compound & symmetry & case & theory & result \\
\hline
Cd2Ge2As3P & C2 & interstitial H & r2SCAN+rVV10 with HSE06 band edges & (+/0) level relative to the valence band maximum 0.81 eV; (+/0) level's depth below the conduction band minimum 0.00 eV \\
Ca₁₀V₆O₂₅ (calcium vanadium oxide) & P1, No. 1 & - & HSE & calculated lowest direct bandgap 3.50 eV \\
Na4AgCu3F12 & Im-3 & - & r2SCAN+U & shortest Cu–F distance 1.85 Å; shortest Na–F distance 2.21 Å; shortest Ag–F distance 2.92 Å \\
HgCrO₄ (mercury chromium oxide) & Cmcm, No. 63 & conduction electrons & HSE06 + SOC & largest ratio of power factor to scattering time at room temperature 8.1 ×10¹⁰ W/(m K² s); largest ratio of power factor to scattering time at 600 K 20 ×10¹⁰ W/(m K² s); largest ratio of power factor to scattering time at 900 K 33 ×10¹⁰ W/(m K² s) \\